First-principles data

At the PET-OMat-S (machine-learned potential) level, rhombohedral TlFeB2O6 (R-3) (remark: not the ground state) shows a cell volume (hexagonal axes) of 317.5 Å³ and a number of formula units Z of 3.

According to PBEsol, tetragonal Rb2PtF4Cl2 (I4/mmm) has a cell volume of 370.6 Å³ and a number of atoms in the cell of 18.

According to WC, RbICl2 (R-3m) has a cell volume (hexagonal axes) of 388.9 Å³ and a number of formula units Z of 3.

According to r2SCAN+rVV10, triclinic Sb4O4BrF3 (P-1) has a cell volume (Z = 2) of 428.9 Å³.

According to PET-OMat-S+D3(BJ) (machine-learned potential), rhombohedral TiF2 (R3m) has a cell volume (hexagonal axes) of 105.2 Å³ and a number of atoms in the cell of 9.

According to MACE-MPA-0 (machine-learned potential), HgBi3 (Pm-3m) has a cell volume (4 atoms) of 121.9 Å³ and a volume per atom of 30.48 Å³.

According to r2SCAN+U, sigma-Ni2P2O7 has a cell volume of 228.8 Å³ and a number of atoms in the cell of 22.

According to r2SCAN, tetragonal Pd3Si (P4_2/n) has a cell volume of 458.9 Å³ and a number of atoms in the cell of 32.

At the PBEsol level, cubic Cs2KNiF6 (Fm-3m) (remark: doubtful) shows a cell volume (Z = 4) of 698.4 Å³ and a volume per atom of 17.46 Å³.

At the r2SCAN level, hexagonal CePtIn (P-62m) shows a cell volume (Z = 3) of 208.5 Å³.

According to r2SCAN, Mn2C (Pnnm) (remark: doubtful) has a cell volume of 63.76 Å³ and a number of atoms in the cell of 6.

According to r2SCAN, monoclinic Au3SnBi (P2_1/c) has a cell volume of 459.6 Å³, a number of atoms in the cell of 20 and a volume per atom of 22.98 Å³.